Computed values

intermetallic Sr2Bi (space group I4/mmm)
functional: r²SCAN+rVV10
magnetic moment per formula unit: 0.00 μB

CsBaSrLaMg8Al8N16 (space group I-4)
functional: r²SCAN
net moment: 0.00 μB/formula unit

Ti3BO (space group Cmcm)
functional: GGA-PBEsol
total spin moment per formula unit: 0.00 μB

K2Mg(CO3)(HCO3)2·H2O (space group P1)
functional: PBE0
total spin moment: 0.00 μB per formula unit

CdMnOF2 (space group P-1)
functional: r²SCAN+U
total magnetic moment per formula unit: 0.00 μB

LiMgFeH7 (lithium magnesium iron hydride) (space group C2221)
functional: r²SCAN
magnetic moment per formula unit: 0.00 μB

Hg2Nb2O7 (space group P41212)
functional: r²SCAN
magnetic moment: 0.00 μB/formula unit

GaV4S8 (gallium vanadium sulfide) (space group F-43m)
functional: BEEF-vdW
net moment: 5.00 μB/formula unit

La4CoCu3 (space group Pmm2)
functional: r²SCAN+rVV10
net moment: 0.41 μB/formula unit

intermetallic TbTl7 (space group P4/mmm)
functional: r²SCAN
remark: 4f moments left out
total magnetization per formula unit: 0.00 μ_B

Mn6FeGaC2 (manganese iron gallium carbide) (space group Fm-3m)
functional: rMS-RPBEl
remark: another spin order may be lower
net moment per formula unit: 17.20 μB

NiMo2O6 (nickel molybdenum oxide) (space group Pnnm)
functional: r²SCAN+U
total magnetic moment per formula unit: 0.00 μB